Simulation summary

LaPdNiP2 (space group I-4m2, tetragonal) was studied in PBEsol (remark: without LO-TO splitting), where its highest optical phonon frequency at Γ equals 346 cm^-1.